Calculated properties

Task: estimate the r2SCAN result for the barium gold scandium oxide Ba2AuScO6 (Fm-3m) (at 300 kelvin).
Answer: 100 × F_cubic/F_harmonic at classical thermal displacements 15, four-phonon percentage of the total scattering rate of heat-carrying phonons 7 and percentage of κ_lat carried by phonon coherences 3

Q: What does r2SCAN give for the potassium samarium fluoride KSmF4 (Pnma) (at 300 kelvin)?
A: The 100 × F_cubic/F_harmonic at classical thermal displacements is 19, the four-phonon percentage of the total scattering rate of heat-carrying phonons is 6 and the percentage of κ_lat carried by phonon coherences is 12.

Task: estimate the r2SCAN+rVV10 result for BaLaAgSe2S (Cmcm) (at 600 K).
Answer: 100 × F_cubic/F_harmonic at classical thermal displacements 29, four-phonon percentage of the total scattering rate of heat-carrying phonons 18 and percentage of κ_lat carried by phonon coherences 13

Task: estimate the r2SCAN result for the gold gallium sulfide AuGaS2 (R-3m) (at 600 kelvin).
Answer: 100 × F_cubic/F_harmonic at classical thermal displacements 25, four-phonon percentage of the total scattering rate of heat-carrying phonons 24 and percentage of κ_lat carried by phonon coherences 6

Q: What does r2SCAN+U give for the barium nickel tin oxide BaNi2Sn2O7 (I4/mmm) (at 600 kelvin)?
A: The 100 × F_cubic/F_harmonic at classical thermal displacements is 20, the four-phonon percentage of the total scattering rate of heat-carrying phonons is 15 and the percentage of κ_lat carried by phonon coherences is 18.

Q: What does r2SCAN give for sodalite-type Na4Ga3Ge3O12(BH4) (at 300 kelvin)?
A: The 100 × F_cubic/F_harmonic at classical thermal displacements is 17.

Task: estimate the r2SCAN+rVV10 result for ZnMnIn4S8 (Cm) (at 600 K).
Answer: 100 × F_cubic/F_harmonic at classical thermal displacements 28, four-phonon percentage of the total scattering rate of heat-carrying phonons 17 and percentage of κ_lat carried by phonon coherences 9

Q: What does r2SCAN give for the potassium barium tantalum oxide K2BaTa2O7 (I4/mmm) (at 600 kelvin)?
A: The 100 × F_cubic/F_harmonic at classical thermal displacements is 21, the four-phonon percentage of the total scattering rate of heat-carrying phonons is 18 and the percentage of κ_lat carried by phonon coherences is 18.

Task: estimate the r2SCAN+U result for the yttrium chromium iridium oxide YCrIrO6 (P-31c) (at 300 kelvin).
Answer: 100 × F_cubic/F_harmonic at classical thermal displacements 16, four-phonon percentage of the total scattering rate of heat-carrying phonons 3 and percentage of κ_lat carried by phonon coherences 3

Q: What does r2SCAN+U give for knebelite (MnFeSiO4) (at 300 kelvin)?
A: The 100 × F_cubic/F_harmonic at classical thermal displacements is 14, the four-phonon percentage of the total scattering rate of heat-carrying phonons is 10 and the percentage of κ_lat carried by phonon coherences is 14.

Task: estimate the r2SCAN+U result for GdCrO3 (Pnma) (at 600 K).
Answer: 100 × F_cubic/F_harmonic at classical thermal displacements 19, four-phonon percentage of the total scattering rate of heat-carrying phonons 11 and percentage of κ_lat carried by phonon coherences 11

Task: estimate the r2SCAN+U+rVV10 result for the thallium manganese chloride TlMnCl3 (Pnma) (at 300 kelvin).
Answer: 100 × F_cubic/F_harmonic at classical thermal displacements 24, four-phonon percentage of the total scattering rate of heat-carrying phonons 16 and percentage of κ_lat carried by phonon coherences 25

Task: estimate the r2SCAN+rVV10 result for the zirconium telluride ZrTe3 (P21/m) (at 600 kelvin).
Answer: 100 × F_cubic/F_harmonic at classical thermal displacements 27, four-phonon percentage of the total scattering rate of heat-carrying phonons 9 and percentage of κ_lat carried by phonon coherences 5

Q: What does r2SCAN+rVV10 give for In2SiTe (I-42d) (at 600 kelvin)?
A: The 100 × F_cubic/F_harmonic at classical thermal displacements is 27, the four-phonon percentage of the total scattering rate of heat-carrying phonons is 31 and the percentage of κ_lat carried by phonon coherences is 4.

Task: estimate the r2SCAN+U result for the tungsten molybdenum fluoride WMoF6 (R-3) (at 300 kelvin).
Answer: 100 × F_cubic/F_harmonic at classical thermal displacements 20, four-phonon percentage of the total scattering rate of heat-carrying phonons 14 and percentage of κ_lat carried by phonon coherences 5

Task: estimate the r2SCAN result for the magnesium zinc oxide Mg2ZnO3 (P-3m1) (at 600 kelvin).
Answer: 100 × F_cubic/F_harmonic at classical thermal displacements 21, four-phonon percentage of the total scattering rate of heat-carrying phonons 18 and percentage of κ_lat carried by phonon coherences 12

Q: What does r2SCAN+rVV10 give for Hg2As3Br (C2/c) (at 600 K)?
A: The 100 × F_cubic/F_harmonic at classical thermal displacements is 24, the four-phonon percentage of the total scattering rate of heat-carrying phonons is 43 and the percentage of κ_lat carried by phonon coherences is 28.

Q: What does r2SCAN give for Li2ZrTeO6 (R3) (at 300 kelvin)?
A: The 100 × F_cubic/F_harmonic at classical thermal displacements is 14, the four-phonon percentage of the total scattering rate of heat-carrying phonons is 9 and the percentage of κ_lat carried by phonon coherences is 6.

Q: What does r2SCAN give for the cerium hafnium oxide CeHf7O16 (P-1) (at 600 kelvin)?
A: The 100 × F_cubic/F_harmonic at classical thermal displacements is 17 and the four-phonon percentage of the total scattering rate of heat-carrying phonons is 12.

Q: What does r2SCAN give for NaGe3P3 (Pmc21) (at 600 kelvin)?
A: The 100 × F_cubic/F_harmonic at classical thermal displacements is 23, the four-phonon percentage of the total scattering rate of heat-carrying phonons is 23 and the percentage of κ_lat carried by phonon coherences is 8.

Q: What does r2SCAN+rVV10 give for RbTmS2 (R-3m) (at 600 K)?
A: The 100 × F_cubic/F_harmonic at classical thermal displacements is 28, the four-phonon percentage of the total scattering rate of heat-carrying phonons is 19 and the percentage of κ_lat carried by phonon coherences is 5.

Task: estimate the r2SCAN result for YAsO3 (R3m) (at 600 kelvin).
Answer: 100 × F_cubic/F_harmonic at classical thermal displacements 21, four-phonon percentage of the total scattering rate of heat-carrying phonons 16 and percentage of κ_lat carried by phonon coherences 6

Q: What does r2SCAN give for the yttrium palladium arsenide YPdAs (Pnma) (at 600 kelvin)?
A: The 100 × F_cubic/F_harmonic at classical thermal displacements is 26, the four-phonon percentage of the total scattering rate of heat-carrying phonons is 18 and the percentage of κ_lat carried by phonon coherences is 18.

Q: What does r2SCAN+U give for the strontium manganese oxide Sr2MnO4 (I4/mmm) (at 300 kelvin)?
A: The 100 × F_cubic/F_harmonic at classical thermal displacements is 14, the four-phonon percentage of the total scattering rate of heat-carrying phonons is 6 and the percentage of κ_lat carried by phonon coherences is 2.

Task: estimate the r2SCAN result for the yttrium silver indium oxide YAg2InO4 (P-3m1) (at 300 kelvin).
Answer: 100 × F_cubic/F_harmonic at classical thermal displacements 20, four-phonon percentage of the total scattering rate of heat-carrying phonons 18 and percentage of κ_lat carried by phonon coherences 1

Q: What does r2SCAN give for KZn4Sb3O12 (R3) (at 300 K)?
A: The 100 × F_cubic/F_harmonic at classical thermal displacements is 15, the four-phonon percentage of the total scattering rate of heat-carrying phonons is 6 and the percentage of κ_lat carried by phonon coherences is 6.

Task: estimate the r2SCAN+U result for PbCrO(BO3) (Pnma) (at 600 kelvin).
Answer: 100 × F_cubic/F_harmonic at classical thermal displacements 18, four-phonon percentage of the total scattering rate of heat-carrying phonons 11 and percentage of κ_lat carried by phonon coherences 12

Task: estimate the r2SCAN result for Sr2CaTeO6 (P21/c) (at 300 kelvin).
Answer: 100 × F_cubic/F_harmonic at classical thermal displacements 14, four-phonon percentage of the total scattering rate of heat-carrying phonons 12 and percentage of κ_lat carried by phonon coherences 11

Task: estimate the r2SCAN+rVV10 result for W3MoTe2Se6 (P-6m2) (at 600 kelvin).
Answer: 100 × F_cubic/F_harmonic at classical thermal displacements 17, four-phonon percentage of the total scattering rate of heat-carrying phonons 5 and percentage of κ_lat carried by phonon coherences 0.00

Task: estimate the r2SCAN result for HgB4O7 (Pmn21) (at 300 kelvin).
Answer: 100 × F_cubic/F_harmonic at classical thermal displacements 10, four-phonon percentage of the total scattering rate of heat-carrying phonons 10 and percentage of κ_lat carried by phonon coherences 6

Task: estimate the r2SCAN+rVV10 result for chalcopyrite-type ZnSnSb2 (at 600 kelvin).
Answer: 100 × F_cubic/F_harmonic at classical thermal displacements 27, four-phonon percentage of the total scattering rate of heat-carrying phonons 26 and percentage of κ_lat carried by phonon coherences 4

Task: estimate the r2SCAN result for Ag6SiO4(SO4) (I41/amd) (at 300 kelvin).
Answer: 100 × F_cubic/F_harmonic at classical thermal displacements 16 and percentage of κ_lat carried by phonon coherences 30